DFT results

With DFT (r2SCAN), we obtain for NaSbCl2F4 (P42/m, #84) a nearest neighbours (Sb–F) of 1.92 Å, a nearest neighbours (Na–F) of 2.28 Å and a nearest neighbours (Sb–Cl) of 2.33 Å.
Calculations on SrIrPdSn2 (P4/nmm, #129) with DFT (r2SCAN) yield a resistivity times mean free path along worst axis of 34.7 ×10⁻¹⁶ Ω m².